Crystal; Symmetry; Theory; Field gradient Vzz (Ga) [×10²¹ V/m²]; Field gradient's asymmetry (Ga); Quadrupole coupling size (Ga) [MHz]; Highest NQR line (Ga) [MHz]
Ca3GaP3; No. 62; r²SCAN; -1.57; 0.98; 6.51; 3.74